VNbAlO₆ (P4₂nm) was studied in r2SCAN+U, where its Curie Weiss temperature equals -5.8 K.
V₄MnS₈ (P6₃/mmc) was studied in r2SCAN meta-GGA, where its Curie Weiss temperature equals -23 K.
MoYO₄ (C2/c) was studied in r2SCAN+U, where its Curie Weiss temperature equals -10 K.
Within r2SCAN meta-GGA, RuMg₂Li₃O₆ (C2/m) is found to have a Curie Weiss temperature of -106 K. When RuMg2Li3O6 (ordered NaCl type, Fddd) is measured, the Curie-Weiss temperature is -109 K (Curie-Weiss law above 100 K).
Within r2SCAN meta-GGA, MnCr₃Nb₂ (R-3m) is found to have a Curie Weiss temperature of -411 K.
Within r2SCAN meta-GGA, TlGdBeF6 (P21/m) is found to have a Curie Weiss temperature of 0.23 K.
Within r2SCAN+U, Mn₂O₄H (Pmc2₁) is found to have a Curie Weiss temperature of -33 K.
SCBO (SrCu₂(BO₃)₂) (I-42m) was studied in r2SCAN+U, where its Curie Weiss temperature equals -54 K.
Within r2SCAN meta-GGA, AgLaBa₂ (P4mm) (remark: With all its spins parallel, the crystal lies 10 meV per spin above this order in r2SCAN, which is far more than in the model. So its spins don't follow the model, and none of these values can be relied on) is found to have a Curie Weiss temperature of 342 K.
Mn₂Tl₃LiCl₈ (P-3m1) was studied in r2SCAN+U+rVV10, where its Curie Weiss temperature equals -11 K.
Within r2SCAN+U+rVV10, manganese(II) perrhenate (MnRe₂O₈) (C2/m) is found to have a Curie Weiss temperature of -22 K.
Within r2SCAN+U+rVV10, MnAg₂Cl₄ (I-42m) is found to have a Curie Weiss temperature of -2.6 K.
Within r2SCAN+U+rVV10, MnNa₃K₃Br₈ (R-3m) is found to have a Curie Weiss temperature of -1.9 K.
PdHg₂Cs₃F₉ (P-3m1) was studied in r2SCAN meta-GGA, where its Curie Weiss temperature equals -164 K.
Within r2SCAN meta-GGA, FeVSe3 (P1) is found to have a Curie Weiss temperature of -863 K.
Sr2Co2As2N (C2/m) was studied in r2SCAN meta-GGA (remark: With all its spins parallel, the crystal lies 88 meV per spin above this order in r2SCAN, which is far less than in the model. So its spins don't follow the model, and none of these values can be relied on), where its Curie Weiss temperature equals -721 K.